{"compound": "Ti₃SnO₈", "space_group": "Cmmm", "method": "r2SCANh", "unit cell volume (24 atoms) [Å³]": 257.3}
{"compound": "W₃MoSi₈", "space_group": "P2/m", "method": "DFT-PBEsol", "unit cell volume [Å³]": 160.1, "number of formula units Z": 1}